Crystal  Space group  Functional  Result
Lu₃Pd₄  R-3  r²SCAN  ε″ (interband, 3 eV) 9.5; ε″ (interband, 5 eV) 7.1
LaIn2Sb  P4/mmm  r2SCAN+rVV10  ε″ (interband, 0.5 eV) 78; ε″ (interband, 0.75 eV) 54; ε″ (interband, 1 eV) 42; ε″ (interband, 1.25 eV) 32; ε″ (interband, 1.5 eV) 29; ε″ (interband, 2 eV) 15
Y₂GaSe  Cmcm  r²SCAN  ε″ (interband, 0.5 eV) 29; ε″ (interband, 0.75 eV) 30; ε″ (interband, 1 eV) 30; ε″ (interband, 1.25 eV) 18; ε″ (interband, 1.5 eV) 12; ε″ (interband, 2 eV) 10
MgTi₂Ir₂  P4/mbm  r²SCAN  ε″ (interband, 3 eV) 18; ε″ (interband, 5 eV) 14
Y₃PTe₂  C2/m  r2SCAN+rVV10  ε″ (interband, 3 eV) 4.8; ε″ (interband, 5 eV) 9.6
Zr₃FeRh₂  P4/mmm  r²SCAN  ε″ (interband, 0.5 eV) 58; ε″ (interband, 0.75 eV) 43; ε″ (interband, 1 eV) 30; ε″ (interband, 1.25 eV) 25; ε″ (interband, 1.5 eV) 21; ε″ (interband, 2 eV) 17
CaMgCu  Cmcm  r²SCAN  ε″ (interband, 0.5 eV) 61; ε″ (interband, 0.75 eV) 47; ε″ (interband, 1 eV) 28; ε″ (interband, 1.25 eV) 21; ε″ (interband, 1.5 eV) 18; ε″ (interband, 2 eV) 8.5
Sc2Pt2Ga3Sn  Cm  r²SCAN  ε″ (interband, 0.5 eV) 37; ε″ (interband, 0.75 eV) 23; ε″ (interband, 1 eV) 24; ε″ (interband, 1.25 eV) 28; ε″ (interband, 1.5 eV) 28; ε″ (interband, 2 eV) 24
Mo2Ru5GaB2  P4/mbm  r²SCAN  ε″ (interband, 3 eV) 25; ε″ (interband, 5 eV) 12
Ba₅MgIn₄  P4/mmm  r²SCAN  ε″ (interband, 3 eV) 4.7; ε″ (interband, 5 eV) 3.0
W2Mo5  R-3m  r²SCAN  ε″ (interband, 0.5 eV) 23; ε″ (interband, 0.75 eV) 23; ε″ (interband, 1 eV) 21; ε″ (interband, 1.25 eV) 19; ε″ (interband, 1.5 eV) 21; ε″ (interband, 2 eV) 29
Ti₆MnTe₂  P-62m  r²SCAN  ε″ (interband, 3 eV) 18; ε″ (interband, 5 eV) 8.0
Hf₄CuAg  P4/mmm  r²SCAN  ε″ (interband, 0.5 eV) 61; ε″ (interband, 0.75 eV) 43; ε″ (interband, 1 eV) 36; ε″ (interband, 1.25 eV) 27; ε″ (interband, 1.5 eV) 25; ε″ (interband, 2 eV) 18
Ca₂SbS  R-3m  r2SCAN+rVV10  ε″ (interband, 3 eV) 3.2; ε″ (interband, 5 eV) 6.2
MnCoRuSn  F-43m  r²SCAN  ε″ (interband, 0.5 eV) 20; ε″ (interband, 0.75 eV) 22; ε″ (interband, 1 eV) 16; ε″ (interband, 1.25 eV) 16; ε″ (interband, 1.5 eV) 19; ε″ (interband, 2 eV) 23
Hf3Po2  I4/mmm  r2SCAN+rVV10  ε″ (interband, 0.5 eV) 13; ε″ (interband, 0.75 eV) 8.6; ε″ (interband, 1 eV) 8.1; ε″ (interband, 1.25 eV) 7.2; ε″ (interband, 1.5 eV) 9.1; ε″ (interband, 2 eV) 9.7